* Pb2MgO5 in Cmcm: r2SCAN electron mass (along c) 0.20 m_e, electron mass (along a) 0.24 m_e, electron mass (along b) 0.24 m_e